First-principles data

ordered Sr0.75Ca0.25O (space group Pm-3m) | PET-OMat-S (machine-learned potential) | alloy formation enthalpy from the Fm-3m parent compounds SrO and CaO 33.30 meV per atom